SrPt<sub>2</sub>SnSb (space group P2<sub>1</sub>/m)
functional: DFT (r2SCAN)
Im ε<sub>inter</sub> at ħω = 3 eV: 7.8
Im ε<sub>inter</sub> at ħω = 5 eV: 7.2

ErCl<sub>3</sub> (space group C2/m)
functional: r²SCAN+rVV10
in-plane electron mass: 1.2 m0
electron effective mass m<sub>n</sub>* (density of states): 1.7 m0
conduction-band effective DOS at room temperature: 5.4e+19 cm⁻³
energy difference between the first and second conduction bands: 0.16 eV
hole eff. mass: 2.0 m0
effective mass of holes within the layers: 5.2 m0